GGA-PBEsol gives MgZnTe$_2$ (space group #115) a cell volume V of 122.5 Å³, a number of formula units Z of 1 and a volume per atom of 30.62 Å³. r²SCAN gives Cs$_2$AlF$_5$ (space group #187) a cell volume V (16 atoms) of 334.9 Å³. r²SCAN predicts that HfIr$_7$ (space group #225) has a cell volume V (Z = 4) of 473.0 Å³. r²SCAN gives Nb2VGa (space group P42/mmc) a cell volume V (Z = 2) of 130.8 Å³ and a volume per atom of 16.35 Å³.